Calculated properties

TaW<sub>7</sub> [P4/mmm], Ga as a dilute alloying solute; r2SCAN (remark: it replaces W; with a chemical potential of 0.0 eV for the replaced atom); heat of solution from its element: 0.84 eV
TiRu<sub>3</sub>O<sub>8</sub> [Immm], Sn as a dilute alloying solute; r2SCAN (remark: it replaces Ru; with a chemical potential of -1.38 eV for the replaced atom); heat of solution from its element: -3.05 eV
NiB [Cmcm], dilute C-for-B substitution (CB); r2SCAN (remark: with a chemical potential of 0.0 eV for the replaced atom); heat of solution from its element: 2.08 eV
HfNi4P2 [P42/mnm], dilute Cu solute; r2SCAN (remark: it replaces Ni; with a chemical potential of -0.34 eV for the replaced atom); heat of solution from its element: 0.25 eV